Computed values

Crystal & Symmetry & Method & Energy above the convex hull [meV per atom] & Cohesive energy of the solid [eV atom⁻¹] & Theoretical density [g/cm^3] & Spin-orbit-corrected formation energy per atom [eV atom⁻¹] \\
\hline
UOI$_{3}$ & C2/m & r2SCAN+rVV10 & 0.0 & 4.31 & 6.17 & -1.696 \\
Sr2MnNpSe5 & Cmc21 & r2SCAN+rVV10 & 24 & 4.66 & 5.89 & -1.786 \\